Simulation summary

## Cs2F6Hf (P-3m1, trigonal)
r²SCAN results
elastic shear modulus: 12.3 GPa
Young's modulus of elasticity: 31.7 GPa
Poisson's ratio (μ): 0.29
ρ_calc: 5.28 g/cm^3
bulk modulus: 24.6 GPa
A^U: 0.33

## ScZr5 (Cm, monoclinic)
r²SCAN results
elastic shear modulus: 45.5 GPa
Young's modulus of elasticity: 116 GPa
Poisson's ratio (μ): 0.28
ρ_calc: 5.89 g/cm^3
bulk modulus: 88.2 GPa
A^U: 0.07

## CuNb3O12Th2 (C2/c, monoclinic)
r²SCAN results
elastic shear modulus: 48 GPa
Young's modulus of elasticity: 126 GPa

## CuSr2Zn2 (C2/m, monoclinic)
r²SCAN results
elastic shear modulus: 14.2 GPa
Young's modulus of elasticity: 37.3 GPa
Poisson's ratio (μ): 0.32
ρ_calc: 4.61 g/cm^3
bulk modulus: 33.1 GPa
A^U: 0.28

## B2Hf2Ru (P4/mbm, tetragonal)
r²SCAN results
elastic shear modulus: 171 GPa
Young's modulus of elasticity: 412 GPa
Poisson's ratio (μ): 0.20
ρ_calc: 12.5 g/cm^3
bulk modulus: 231 GPa
A^U: 0.09

## La4PtSi3 (Pmm2, orthorhombic)
r²SCAN results
elastic shear modulus: 27.7 GPa
Young's modulus of elasticity: 73.3 GPa
Poisson's ratio (μ): 0.32
ρ_calc: 6.65 g/cm^3
bulk modulus: 68.4 GPa
A^U: 0.55

## CsF9Zr2 (I-42m, tetragonal)
r2SCAN+rVV10 results
elastic shear modulus: 17.6 GPa
Young's modulus of elasticity: 41.1 GPa

## Co6Fe (I4/mmm, tetragonal)
r²SCAN results
elastic shear modulus: 109 GPa
Young's modulus of elasticity: 278 GPa
Poisson's ratio (μ): 0.27
ρ_calc: 8.75 g/cm^3
bulk modulus: 204 GPa
A^U: 1.0

## Ge6Mn6Nd (P6/mmm, hexagonal)
r²SCAN results
elastic shear modulus: 86 GPa

## FeMgO14P4V (P1, triclinic)
r2SCAN+U results
elastic shear modulus: 44.6 GPa
Young's modulus of elasticity: 111 GPa
Poisson's ratio (μ): 0.24
ρ_calc: 3.06 g/cm^3
bulk modulus: 65.6 GPa
A^U: 0.71

## Al2B2Mn3Ru3Y2 (Cm, monoclinic)
r²SCAN results
elastic shear modulus: 61 GPa
Young's modulus of elasticity: 155 GPa

## AuMgY4Zn2 (R-3m, rhombohedral)
r²SCAN results
elastic shear modulus: 31.4 GPa
Young's modulus of elasticity: 81.1 GPa
Poisson's ratio (μ): 0.29
ρ_calc: 6.17 g/cm^3
bulk modulus: 64.6 GPa
A^U: 0.47